According to HSE06+SOC, Bi2 Ca1 Se4 in R-3m has an undoped electrical conductivity over relaxation time along the a axis at room temperature of 1.5e-05 ×10¹⁸ per Ω m s, an undoped electrical conductivity over relaxation time along the a axis at 600 K of 0.012 ×10¹⁸ per Ω m s, an undoped electrical conductivity over relaxation time along the a axis at 900 K of 0.14 ×10¹⁸ per Ω m s, an intrinsic c-axis conductivity per unit relaxation time (σc/τ) at room temperature of 4.3e-06 ×10¹⁸ per Ω m s, an intrinsic c-axis conductivity per unit relaxation time (σc/τ) at T = 600 K of 0.0026 ×10¹⁸ per Ω m s and an intrinsic c-axis conductivity per unit relaxation time (σc/τ) at T = 900 K of 0.023 ×10¹⁸ per Ω m s.
According to r²SCAN+SOC, AgSbS in Pnma (remark: The undoped crystal's own electrons and holes change the coefficient by 10 μV/K or more up to 10¹⁸ per cm³ at 300 K, up to 10¹⁹ at 600 K and up to 10²⁰ at 900 K, and the second set's often at heavier doping and lower temperature too. Those values, of which some even have their sign reversed, hang on the gap, and on giving electrons and holes the same relaxation time. r2SCAN usually makes a gap too narrow) has an undoped electrical conductivity over relaxation time along the a axis at room temperature of 0.0045 ×10¹⁸ per Ω m s, an undoped electrical conductivity over relaxation time along the a axis at 600 K of 0.19 ×10¹⁸ per Ω m s, an undoped electrical conductivity over relaxation time along the a axis at 900 K of 0.96 ×10¹⁸ per Ω m s, an undoped electrical conductivity over relaxation time along the b axis at room temperature of 0.032 ×10¹⁸ per Ω m s, an undoped electrical conductivity over relaxation time along the b axis at 600 K of 0.93 ×10¹⁸ per Ω m s and an undoped electrical conductivity over relaxation time along the b axis at 900 K of 3.6 ×10¹⁸ per Ω m s.
At the r²SCAN+SOC level, tetragonal BIT shows an undoped electrical conductivity over relaxation time along the a axis at 900 K of 0.00045 ×10¹⁸ per Ω m s and an intrinsic c-axis conductivity per unit relaxation time (σc/τ) at T = 900 K of 2.3e-05 ×10¹⁸ per Ω m s.
According to r²SCAN+SOC, Bi2CuScS5 in Cmc21 (remark: The undoped crystal's own electrons and holes change the coefficient by 10 μV/K or more up to 10¹⁸ per cm³ at 600 K and up to 10¹⁹ at 900 K, and the second set's often at heavier doping and lower temperature too. Those values, of which some even have their sign reversed, hang on the gap, and on giving electrons and holes the same relaxation time. r2SCAN usually makes a gap too narrow) has a ratio of electrical conductivity to relaxation time at 600 K without doping of 0.0045 ×10¹⁸ per Ω m s and a ratio of electrical conductivity to relaxation time at 900 K without doping of 0.089 ×10¹⁸ per Ω m s.
At the r²SCAN+SOC level, CaAgP in P-62m (remark: The undoped crystal's own electrons and holes change the coefficient by 10 μV/K or more up to 10¹⁸ per cm³ at 300 K, up to 10¹⁹ at 600 K and up to 10¹⁹ at 900 K, and the second set's often at heavier doping and lower temperature too. Those values hang on the gap, and on giving electrons and holes the same relaxation time. r2SCAN usually makes a gap too narrow. HSE06 gives these bands a gap of 0.18 eV) shows a ratio of electrical conductivity to relaxation time at room temperature without doping of 0.97 ×10¹⁸ per Ω m s, a ratio of electrical conductivity to relaxation time at 600 K without doping of 2.0 ×10¹⁸ per Ω m s and a ratio of electrical conductivity to relaxation time at 900 K without doping of 3.0 ×10¹⁸ per Ω m s.
According to r²SCAN+SOC, Ag2 Ba1 S2 Se2 Sn1 in C2 (remark: The undoped crystal's own electrons and holes change the coefficient by 10 μV/K or more up to 10¹⁸ per cm³ at 900 K, and the second set's often at heavier doping and lower temperature too. Those values hang on the gap, and on giving electrons and holes the same relaxation time. r2SCAN usually makes a gap too narrow. HSE06 gives these bands a gap of 1.14 eV) has a relaxation-time-normalized conductivity at room temperature (undoped, third-highest principal value) of 3.4e-06 ×10¹⁸ per Ω m s, a relaxation-time-normalized conductivity at 600 K (undoped, third-highest principal value) of 0.0038 ×10¹⁸ per Ω m s and a relaxation-time-normalized conductivity at 900 K (undoped, third-highest principal value) of 0.050 ×10¹⁸ per Ω m s.
According to HSE06+SOC, Br4 Cs2 I2 Pd1 in I4/mmm has an undoped electrical conductivity over relaxation time along the a axis at 600 K of 9.8e-05 ×10¹⁸ per Ω m s, an undoped electrical conductivity over relaxation time along the a axis at 900 K of 0.0044 ×10¹⁸ per Ω m s, an intrinsic c-axis conductivity per unit relaxation time (σc/τ) at T = 600 K of 0.0013 ×10¹⁸ per Ω m s and an intrinsic c-axis conductivity per unit relaxation time (σc/τ) at T = 900 K of 0.074 ×10¹⁸ per Ω m s.
According to HSE06+SOC, Cd2 P1 Sb3 Sn2 in C2 has a largest principal value of the undoped σ/τ tensor at room temperature of 0.0055 ×10¹⁸ per Ω m s, a largest principal value of the undoped σ/τ tensor at 600 K of 0.19 ×10¹⁸ per Ω m s, a largest principal value of the undoped σ/τ tensor at 900 K of 0.74 ×10¹⁸ per Ω m s, an electrical conductivity divided by relaxation time (undoped, second-best conducting axis, 300 K) of 0.0041 ×10¹⁸ per Ω m s, an electrical conductivity divided by relaxation time (undoped, second-best conducting axis, 600 K) of 0.14 ×10¹⁸ per Ω m s and an electrical conductivity divided by relaxation time (undoped, second-best conducting axis, 900 K) of 0.56 ×10¹⁸ per Ω m s.